| Formula | Functional | Ti 3d orbital occupancy per atom | Centroid of the occupied Ti 3d PDOS (EF = 0) [eV] | Zn 3d orbital occupancy per atom | Centroid of the occupied Zn 3d PDOS (EF = 0) [eV] | N 2p orbital occupancy per atom | Centroid of the occupied N 2p PDOS (EF = 0) [eV] |
|---|---|---|---|---|---|---|---|
| Ti2ZnN MAX phase | r²SCAN | 2.8 | -2.32 | 9.9 | -6.92 | 4.1 | -5.56 |